Compound, Space group, Functional, Result
WMoCuAl5, P4/mmm, PBE, cell volume V (8 atoms) 118.5 Å³
SrHfF6, Fm-3m, r²SCAN, volume of the conventional unit cell 689.9 Å³; number of atoms in the cell 32